Simulation summary

[DFT-r2SCAN] CuSnSb (space group No. 31): unit cell volume (Z = 2) = 136.4 Å³
[DFT-PBEsol] WPd3 (space group No. 223): unit-cell volume (Z = 2) = 118.9 Å³